Crystal  Space group  Functional  Result
Mg17Y2  No. 166  r²SCAN  unit-cell volume (hexagonal axes, 57 atoms) 1362 Å³; volume per atom 23.90 Å³
Fe3N4Th  No. 121  r²SCAN  conventional cell volume 185.0 Å³; number of formula units Z 2
Bi4Te5Se  Cm  r²SCAN+rVV10  unit-cell volume 681.0 Å³; number of formula units Z 2
Co3Fe6Ni2Pd  No. 123  SevenNet-0 (machine-learned potential)  unit cell volume 141.2 Å³; number of formula units Z 1
CaDyScSe4  No. 62  r²SCAN  unit-cell volume 710.4 Å³; number of atoms in the cell 28
Hf2In3Zr  No. 65  MACE-MPA-0 (machine-learned potential)  unit cell volume 262.2 Å³; number of atoms in the cell 12; volume per atom 21.85 Å³
Hf2NSb2  No. 164  revTPSS  volume of the unit cell 98.85 Å³; number of formula units Z 1
Br6GaY  No. 225  LAK  unit-cell volume (Z = 4) 1220 Å³; volume per atom 38.11 Å³
LiNiP  No. 129  GGA-PBEsol  cell volume (Z = 2) 77.95 Å³; volume per atom 12.99 Å³
BAlP2  P3m1  PET-MAD-S 1.6 (machine-learned potential)  unit cell volume (Z = 1) 63.78 Å³
CuPt-type AgPt  -  SevenNet-0 (machine-learned potential)  cell volume (hexagonal axes) 99.22 Å³; number of formula units Z 3
ZrVSn  I4/mmm  r²SCAN  volume of the conventional unit cell 235.0 Å³; number of atoms in the cell 12; volume per atom 19.59 Å³
Cu2Sb-type MnAlGe  P4/nmm  GGA-PBE  unit cell volume 89.52 Å³; number of formula units Z 2; volume per atom 14.92 Å³
Li2O6TaV  No. 12  LDA  unit-cell volume (Z = 4) 423.8 Å³
HgN2Zr  No. 166  LAK  unit cell volume (hexagonal axes, Z = 3) 169.8 Å³
CoFeNi  No. 156  EAM (force field)  unit cell volume (Z = 1) 33.51 Å³
Ge3Si4Sn  No. 6  PET-OMAD-S (machine-learned potential)  conventional cell volume 180.7 Å³; number of formula units Z 1
Li5P3Zn2  No. 156  LAK  unit cell volume (Z = 1) 148.2 Å³
Al3Pt  No. 164  r²SCAN  volume of the unit cell 62.21 Å³; number of atoms in the cell 4
Ta4WMn5  P4/mmm  PET-OMat-S (machine-learned potential)  volume of the conventional unit cell (Z = 1) 141.7 Å³
CrPtO2  C2/m  GGA-PBEsol  unit cell volume (8 atoms) 85.85 Å³
At2Cl3Rb6  No. 12  r²SCAN+rVV10  volume of the unit cell 1009 Å³; number of formula units Z 2
S2TlY  No. 166  r²SCAN  unit cell volume (hexagonal axes) 314.8 Å³; number of formula units Z 3
CuNb3O8  No. 14  r²SCAN  unit cell volume 554.9 Å³; number of formula units Z 4